Calculated properties

AgCuZnGeTe4 (No. 82) by HSE12s → unit cell volume 467.4 Å³, number of formula units Z 2
VNbO4 (No. 60) by r²SCAN → unit-cell volume 257.1 Å³, number of atoms in the cell 24